compound  space group  functional  unit cell volume [Å³]  number of formula units Z
CuZnAl2GeSi2BN8  Pc  HSE06  309.8  2